When C12H12O2 (space group P21/c) is calculated with r²SCAN+rVV10, the convex hull distance ΔE_hull is 187 meV atom⁻¹, the cohesive energy per atom is 5.01 eV atom⁻¹ and the mass per unit volume is 1.43 g/cc.

We ran r²SCAN with HSE06 band edges on the Zn vacancy in 15R-ZnS (space group R3m) (Wyckoff position 3a at (0, 0, 0), chemical potentials most favourable to the defect) (remark: further charges may be stable) and found that its energy of formation for net charge +2 with the electron chemical potential at the VBM is 1.64 eV, its energy of formation for net charge +1 with the electron chemical potential at the VBM is 2.54 eV, its energy of formation for net charge 0 with the electron chemical potential at the VBM is 2.70 eV, its energy of formation for net charge -1 with the electron chemical potential at the VBM is 3.17 eV and its energy of formation for net charge -2 with the electron chemical potential at the VBM is 4.50 eV.

When BaMgCu2 (space group R-3m) (same cell size and shape as BaMgAu2) is calculated with r2SCAN, the min. optical phonon freq. at Γ (imag. as negative) is 55.28 cm⁻¹.

We ran r²SCAN+rVV10 on Sr2Pd3AuBi4 (space group P-4m2) and found that its Pd 4d electron count per atom (filled states) is 9.4, its E_F-referenced center of mass of the occupied Pd 4d partial DOS is -3.03 eV, its Au 5d electron count per atom (filled states) is 9.7, its E_F-referenced center of mass of the occupied Au 5d partial DOS is -4.85 eV, its Bi 6s electron count per atom (filled states) is 1.8 and its E_F-referenced center of mass of the occupied Bi 6s partial DOS is -11.21 eV.

When Pt12InSn3 (space group P4/mmm) is calculated with r2SCAN, the unscreened intraband plasma energy is 2.26 eV, the lowest of the three principal unscreened plasma energies is 2.05 eV, the energy of the lowest plasmon mode is 19.83 eV, the solar absorptance of an opaque sample is 40 %, the daylight transmittance of a 10 nm film is 10 % and the hyperbolic window width is 0.00 eV.

When Rh2CuBi (space group Fm-3m) is calculated with r2SCAN, the CIE L* is 74, the CIELAB red-green coordinate a* is 4, the CIELAB b* is 3 and the C* value in CIELAB color space is 5.

We ran r2SCAN on LuSc2CuO6 (space group P-1) and found that its enthalpy of formation is -3.03 eV atom⁻¹.

We ran HSE06 on Cr on the Zn site in ZnBe2S3 (space group Fdd2) and found that its (0/+1) charge transition level above the VBM is 0.88 eV, its (0/+1) charge transition level below the CBM is 3.22 eV, its (-1/0) charge transition level above the VBM is 2.78 eV and its (-1/0) charge transition level below the CBM is 1.32 eV.

When TiNb5C2As2 (space group Amm2) is calculated with mBEEF, the calculated band-gap energy is 0.00 eV.

We ran r2SCAN on Mg2Ir2Al3 (space group C2/m) and found that its volume is 17.0 A^3/atom.

We ran r2SCAN on YPd7Zn5 (space group Imm2) and found that its ⟨ε_2^inter⟩ (800–2500 nm) is 46.

We ran r2SCAN on MnAu5 (space group P-62m) and found that its density of states at the Fermi energy including spin-orbit interaction is 0.32 per eV per atom.